Simulation summary

## monoclinic TaP₂NCl₁₂ in C2/c
r²SCAN+rVV10 results
occupation n_3p per Cl atom: 5.2
band center ε_3p − E_VBM of occupied Cl states: -2.14 eV

## ErCuSi in P63/mmc
r²SCAN results
shear modulus μ: 64.8 GPa
tensile modulus: 161 GPa
Poisson's ratio: 0.24
calculated density: 7.99 g/cm^3
bulk modulus B: 100 GPa
Ranganathan–Ostoja-Starzewski anisotropy index: 0.67

## monoclinic magnesium cadmium oxide (Mg₅CdO₆) in C2/m, oxygen vacancy defect (VO), site 8j at 0.24 0.18 0.24
r²SCAN with HSE06 band edges results
remark: further charges may be stable
charge-state transition level (2+/1+) referenced to the VBM: 2.23 eV
charge-state transition level (2+/1+) under the CBM: 2.33 eV
charge-state transition level (1+/0) referenced to the VBM: 2.72 eV
charge-state transition level (1+/0) under the CBM: 1.84 eV

## cubic V₆NiGa intermetallic in Pm3̄
r²SCAN results
perceptual lightness L*: 85
colour parameter a*: -1
color parameter b*: 6
CIELAB chroma: 6

## tetragonal SrNiAl₃ intermetallic in I4mm
r²SCAN results
shear modulus μ: 41 GPa
tensile modulus: 104 GPa

## Y3Cu4Si4 in Immm
r²SCAN results
electron-phonon resistivity at 300 K: 19.9 uOhm cm

## monoclinic CaV₂O₆ (calcium metavanadate) in C2/m
r²SCAN results
calculated density: 3.56 g/cm^3
cohesive energy of the solid: 5.97 eV/atom

## NiAuIn4 in P4/mmm, (101) surface, 14.6 Å film
BEEF-vdW results
electronic DOS in a window of about ±0.2 eV centered on the Fermi energy: 0.447 states/eV per atom

## tetragonal protactinium cobalt phosphide (PaCo₃P) in I4mm
r²SCAN results
nearest-neighbour bond length d(Co–P): 2.19 Å
nearest-neighbour bond length d(Pa–Co): 2.77 Å

## wurtzite GaN in P63mc, Ca on Ga's site next to Zn on Ga's site
r²SCAN results
charge-state transition level (1-/2-) referenced to the VBM: 0.97 eV

## I23 Bi12GeO20(110) on P-4m2 AlInAs2(112) [zincblende (110)]
r²SCAN+rVV10 with HSE06 band edges results
hole barrier from Bi₁₂GeO₂₀ into AlInAs₂: -2.17 eV

## rhombohedral manganese palladium sulfide (MnPdS₂) in R3̄m, (112̄0) surface, 7.8 Å film
r²SCAN results
surface energy per unit area: 0.49 J/m^2